ZrTiCo in Pnma was studied in r2SCAN, where its hyperbolic bandwidth equals 0.00 eV, its chroma C* equals 1, its lightness L* equals 79, its a* (redness/greenness) equals 0.00, its CIELAB yellow-blue coordinate b* equals -1 and its minimum plasma frequency over polarization directions equals 2.54 eV. Within r2SCAN, Cr8Re in No. 139 is found to have a hyperbolic bandwidth of 0.00 eV, a chroma C* of 1, a lightness L* of 80, an a* (redness/greenness) of 0.00, a CIELAB yellow-blue coordinate b* of -1 and a minimum plasma frequency over polarization directions of 1.48 eV. ordered Ga0.75Al0.25 in No. 136 was studied in r2SCAN, where its hyperbolic bandwidth equals 0.00 eV, its chroma C* equals 1, its lightness L* equals 91, its a* (redness/greenness) equals 0.00, its CIELAB yellow-blue coordinate b* equals -1 and its minimum plasma frequency over polarization directions equals 4.92 eV. VRu2Rh8Ir in P4/mmm was studied in r2SCAN, where its hyperbolic bandwidth equals 0.00 eV, its chroma C* equals 2, its lightness L* equals 91, its a* (redness/greenness) equals 0.00, its CIELAB yellow-blue coordinate b* equals 2 and its minimum plasma frequency over polarization directions equals 4.82 eV.